Calculated properties

TiW7 (P4/mmm) was studied in HSE06, where its DOS near E_F (about ±0.4 eV) equals 0.342 states/eV per atom.
Within r2SCAN, YRhZn3 (P2_1/m) is found to have a reflectance dip wavelength of 400 nm and a reflectance at the dip of 50 %.
The C_i defect in amorphous Al25Hf12.5O62.5 (mean over sites) was studied in HSE06 (remark: this method missed its lab check; a learned potential made the glass), where its vertical trap level above the valence band edge for q = -3 → -2 equals 1.78 eV, its vertical defect level below E_c, charge state -3 to -2 equals 3.95 eV, its vertical trap level above the valence band edge for q = -3 → -4 equals 5.31 eV, its vertical defect level below E_c, charge state -3 to -4 equals 0.42 eV, its vertical trap level above the valence band edge for q = -4 → -3 equals 2.27 eV and its vertical defect level below E_c, charge state -4 to -3 equals 3.46 eV.
Vanadium incorporated on the Li sublattice in Li4WO5 (P-1) (site 2i at 0.07 0.19 0.7, in the growth that favours it most) was studied in r2SCAN with HSE06 band edges (remark: further charges may be stable), where its formation energy (E_F = E_g/2) equals -1.42 eV.
Within r2SCAN, IrSbS (Pbca) is found to have a minimum Ir–S interatomic distance of 2.43 Å and a minimum Sb–S interatomic distance of 2.52 Å.
GeNb3S6 (P6_3/mcm) was studied in r2SCAN, where its phonon cutoff frequency equals 395 cm-1, its phonon band centre equals 244 cm-1, its Debye temperature from the first moment of the phonon density of states equals 467 K, its width of the largest phonon bandgap equals 56 cm-1, its zero-point energy equals 45.3 meV/atom and its constant-volume specific heat capacity at 298 K equals 0.403 J/(g K).
Lu(OH)2Cl (P2_1/m) was studied in r2SCAN+rVV10 shifted to the HSE06 gap, where its long-wavelength limit of the optical refractive index n_∞ equals 1.83, its ion-clamped dielectric constant equals 3.35, its real refractive index (589 nm) equals 1.85, its Δn(λ → ∞) equals 0.072, its Δn(589 nm) equals 0.075 and its V-number equals 56.
Within r2SCAN+U, La2NiSnO6 (P2_1/c) is found to have a critical temperature for antiferromagnetic order of 4.7 K, a T_MFA of 11 K, a Curie–Weiss temperature of -26 K, a bandwidth of the spin-wave dispersion of 4.9 meV and a maximum spin wave speed c_max of 3.1 km s⁻¹.